First-principles data

When triclinic RbAuSe₂O₈ (space group P1̄) is calculated with HSE06 hybrid DFT, the calculated bandgap energy is 3.7 eV. When rhombohedral Cs₃La₃PuO₈ (space group R3̄m) is calculated with r2SCAN meta-GGA, the valence-band hole effective mass within the ab plane is 5.0 m0 and the c-axis hole effective mass is 34 m0. We ran r2SCAN+rVV10 shifted to the HSE06 gap on triclinic PtSe₂Br₆ (space group P1̄) and found that its long-wavelength limit of the optical refractive index n_∞ is 2.41, its optical permittivity ε_opt is 5.81, its refractive index at 589 nm is 2.70, its long-wavelength refractive-index anisotropy is 0.481, its Δn at 589 nm is 0.762 and its photon energy at which the direct absorption coefficient reaches 1 μm⁻¹ is 2.45 eV. When CaMg6VO8 (space group P4/mmm) (at 600 K) is calculated with r2SCAN+U, the lattice thermal conductivity κ_L of an individual 100 nm crystallite along the a axis is 6.1 W m⁻¹ K⁻¹, the grain-interior phonon thermal conductivity parallel to b at 100 nm grain size is 6.1 W m⁻¹ K⁻¹ and the intragrain lattice thermal conductivity along c for a grain size of 100 nm is 5.2 W m⁻¹ K⁻¹. When tetragonal LiSrMgAu₂ (space group I4̄m2) is calculated with r2SCAN meta-GGA, the real relative permittivity (n² − k²) at 633 nm is -12 and the imaginary part of the dielectric function at 633 nm is 14. When an O_F center (1-fold site) in monoclinic CsSbF₄ (space group C2) (1 in 16) is calculated with HSE06 hybrid DFT, the calculated maximum gap around the Fermi energy is 2.527 eV, the calculated HOMO-LUMO gap is 2.216 eV, the total spin magnetic moment of the cell is 1 μ_B and the largest local magnetic moment (spin contribution) is 0.188 μ_B. We ran r2SCAN+rVV10 on monoclinic C₈H₁₀Ag₂N₆O₄S (space group C2/c) and found that its modulus of elasticity in shear is 10.2 GPa, its Young's modulus (Y) is 27.3 GPa, its Poisson coefficient is 0.34, its density is 2.81 g/cc, its incompressibility K is 27.6 GPa and its universal anisotropy index A^U is 1.6. When BaCdPo2 (space group Pnma) is calculated with HSE06+D3, the calculated bandgap energy is 1.1 eV. When a V_Sr× center in tetragonal SrZnSb₂ (space group I4/mmm) (40-atom cell, from the pure elements) is calculated with r2SCAN meta-GGA (remark: doubtful), the defect formation enthalpy ΔH_f is 3.4 eV. We ran r2SCAN+U on Ba4Cr2WMoO12 (space group R-3m) and found that its shortest W–O distance is 1.93 Å, its shortest Cr–O distance is 1.96 Å, its shortest Mo–O distance is 2.05 Å and its shortest Ba–O distance is 2.77 Å. When NbFeSb half-Heusler is calculated with vdW-DF-cx, the ΔH_f is -0.4 eV atom⁻¹. We ran r2SCAN meta-GGA on monoclinic ZnHg₄Se₂Te₃ (space group Cm) and found that its a-axis lattice constant is 23.30 Å, its b is 4.456 Å, its c lattice constant is 6.292 Å, its density is 7.429 g/cc, its mean nearest-neighbor separation is 2.671 Å and its angle β between the conventional lattice vectors a and c is 105.5 degrees. We ran r2SCAN+rVV10 with HSE06 band edges on ilmenite-type calcium stannate (011̄2) on top of indium nitride (101̄0), coincidence cell 2 and found that its valence band offset ΔE_v (positive if lower in the substrate) is -1.51 eV and its conduction band offset ΔE_c (positive if lower in the substrate) is 2.61 eV. When rhombohedral GaAlSbAs (space group R3m) (at 600 K) is calculated with r2SCAN+rVV10, the size of cubic forces relative to harmonic forces in per cent for classical thermal motion is 23, the percent of heat-carrying phonon scattering due to four-phonon processes is 23 and the coherence contribution to lattice thermal conductivity in percent is 1. We ran rev-vdW-DF2 on rhombohedral LaZrN₂ (space group R3̄m) (+0.75% biaxial strain in the (0001) plane) and found that its DOS within ~0.2 eV of E_F is 0.273 states/eV per atom, its mean Fermi speed is 7.289 10⁵ m/s, its strain energy is 1.490 meV/atom and its mean biaxial stress (tension positive) is 2.284 GPa. When tetragonal ScZr₂Zn (space group P4mm) is calculated with r2SCAN meta-GGA, the real relative permittivity (n² − k²) at 633 nm is -2.5 and the imaginary part of the dielectric function at 633 nm is 19. We ran SCAN on tetragonal MgSb₂O₆ (space group P4̄2₁m) (remark: doubtful) and found that its reciprocal of the direction-averaged inverse hole effective mass is 5.838 m0. When orthorhombic Nb₂TiTa₅ (space group Imm2) is calculated with r2SCAN meta-GGA, the DOS within ~0.2 eV of E_F is 1.321 states/eV per atom. We ran r2SCAN+rVV10 with HSE06 band edges on a P_S center in orthorhombic KCuS (space group Pnma) and found that its N_unpaired (q = 0) is 1 and its N_unpaired (q = -1) is 0.00. When Pna21 ZnGeN2(100) on C2/m HgCdO2(100) is calculated with r2SCAN+rVV10, the work of separation W_sep is 1.35 J/m2, the minimum distance across the interface d_min is 1.82 Å and the potential step due to the interface dipole is 0.78 eV. When tetragonal Ag₂NiF₆ (space group P4₂/mnm) is calculated with r2SCAN+U, the plasma frequency is 0.25 eV, the square root of the mean-square Fermi velocity is 1.07 ×10⁵ m/s, the figure of merit ρ_0λ is 982 ×10⁻¹⁶ Ω m², the min. plasma freq. is 0.21 eV, the ω_p,max is 0.27 eV and the best-axis ρλ is 936 ×10⁻¹⁶ Ω m². When monoclinic PtGe₂Te₂S₂ (space group C2/m) is calculated with r2SCAN+rVV10 shifted to the HSE06 gap, the n at 589 nm along the indicatrix axis 40° from the crystallographic c axis is 4.11, the RI at 589 nm (along b) is 4.73 and the refractive index n at 12° from [100] (λ = 589 nm) is 6.05. When a Gd_Hg center in orthorhombic ordered Mg₀.₇₅Hg₀.₂₅O (space group Cmmm) is calculated with HSE06 hybrid DFT (remark: 4f levels left out), the (0/+) level relative to the valence band maximum is 2.15 eV and the (0/+) level's depth below the conduction band minimum is 0.00 eV. When a F_O center in cubic Sc₃Ga₅O₁₂ (space group Ia3̄d) (in the growth that favours it most) is calculated with r2SCAN with HSE06 band edges (remark: further charges may be stable), the formation energy ΔE_f with the Fermi level at the center of the bandgap is -0.03 eV. We ran r2SCAN+rVV10 on Fm-3m Al(100) on P6/mmm YSi2(10-10), fit 2 and found that its work of separation W_sep is 2.07 J/m2, its minimum distance across the interface d_min is 2.61 Å and its contact potential across the interface is -0.201 eV. We ran r2SCAN meta-GGA on the (111) facet of cubic Ti₃W (space group Fm3̄m) (top layer half a plane of Ti, then Ti and W) and found that its direction-averaged surface stress (tensile positive) is 2.3 N/m. We ran r2SCAN meta-GGA on trigonal Ni₂RhIr₂ (space group P3̄m1) and found that its total DOS at the Fermi energy calculated with SOC is 1.11 per eV per atom and its E_coh with spin-orbit coupling is 5.38 eV atom⁻¹. When calcium ferrite-type MgAl₂O₄ (space group Pnma) is calculated with r2SCAN meta-GGA, the bulk-to-shear modulus ratio is 1.63, the longitudinal acoustic velocity is 9.99 km s⁻¹, the transverse speed of sound is 5.81 km s⁻¹, the v_m is 6.44 km s⁻¹, the Debye temperature (Θ_D) is 938 K and the κ_min is 2.9 W m⁻¹ K⁻¹. When MgAl2O4 (Fd-3m) is measured, the Debye temperature is 862 K (300 K, from elastic constants, derived from measured elastic moduli at T). When MgAl2O4 (spinel, Fd-3m) is measured, the longitudinal speed of sound is 9.94 km/s and the transverse speed of sound is 5.65 km/s (isotropic polycrystalline average). We ran r2SCAN with HSE06 band edges on a Hᵢ center in delafossite YCuO₂ (space group R3̄m) (in the growth that favours it most) and found that its formation energy (charge +1, Fermi level at VBM) is 0.36 eV, its formation energy (charge 0, Fermi level at VBM) is 1.74 eV and its formation energy (charge -1, Fermi level at VBM) is 4.03 eV. We ran r2SCAN+rVV10 with HSE06 band edges on a Gaᵢ center in tetragonal Ga₂AlSb₃ (space group I4̄m2) (in the growth that favours it most) and found that its formation energy (charge 0, Fermi level at VBM) is 2.41 eV. We ran r2SCAN with HSE06's shift on amorphous Ge20Sb12Se50Te18 (remark: a learned potential made the glass) and found that its refractive index at 1550 nm is 3.055. When Ni on W's site in 3R-WSe2 (space group R3m) (in the growth that favours it most) is calculated with r2SCAN+rVV10 with HSE06 band edges, the formation energy ΔE_f with the Fermi level at the center of the bandgap is 2.39 eV.